Calculated properties

Crystal & Symmetry & Theory & Result \\
\hline
La$_{3}$Rh$_{2}$Cu$_{2}$Si$_{4}$ & Immm & r2SCAN & volume of the unit cell 431.0 Å³; number of atoms in the cell 22 \\
MnIrTe$_{4}$ & P-3m1 & PBEsol & volume of the unit cell (Z = 1) 144.9 Å³ \\
LuSc5Se4Te4 & P-1 & MACE-MPA-0 (machine-learned potential) & volume of the unit cell 372.6 Å³; number of formula units Z 1 \\
SmCu₂Si₂ & I4/mmm, no. 139 & r2SCAN & volume of the unit cell 160.0 Å³; number of atoms in the cell 10; volume per atom 16.00 Å³ \\
Cd3ZnS2Te2 & R3m & Stillinger-Weber (force field) & volume of the unit cell (hexagonal axes) 667.1 Å³; number of atoms in the cell 24 \\
CdGeO$_{3}$ perovskite & Pnma & PBEsol & volume of the unit cell (Z = 4) 207.5 Å³; volume per atom 10.38 Å³ \\
Al$_{15}$Ti$_{8}$O$_{36}$(AsO$_{4}$) & Pm & HSE06 & volume of the unit cell (Z = 1) 658.6 Å³ \\
cubic SrTiO$_{3}$ & Pm-3m & RPBE & volume of the unit cell (5 atoms) 62.29 Å³ \\
K$_{2}$SbNbO$_{6}$ & Fm-3m & PBE & volume of the unit cell 520.9 Å³; number of atoms in the cell 40; volume per atom 13.02 Å³ \\
PbLa$_{2}$Se$_{4}$ & I-42d & r2SCAN+rVV10 & volume of the unit cell 755.7 Å³; number of atoms in the cell 28 \\
ScSbSe$_{3}$ & P2$_{1}$/m & PET-OMat-S+D3(BJ) (machine-learned potential) & volume of the unit cell (Z = 2) 255.6 Å³; volume per atom 25.56 Å³ \\
4H-SiC & P6$_{3}$mc & r2SCAN & volume of the unit cell 82.64 Å³; number of formula units Z 4 \\
HfNiSn & P6$_{3}$/mmc & r2SCAN & volume of the unit cell 104.4 Å³; number of formula units Z 2; volume per atom 17.39 Å³ \\
CsClO$_{4}$·H$_{2}$O & C2 & r2SCAN+rVV10 & volume of the unit cell (18 atoms) 257.0 Å³; volume per atom 14.28 Å³ \\
Mo$_{3}$Rh & Pm-3n & r2SCAN & volume of the unit cell 122.1 Å³; number of atoms in the cell 8; volume per atom 15.27 Å³ \\
K$_{3}$MoCl$_{6}$ & P2$_{1}$/c & r2SCAN+U+rVV10 & volume of the unit cell (40 atoms) 1078 Å³; volume per atom 26.96 Å³ \\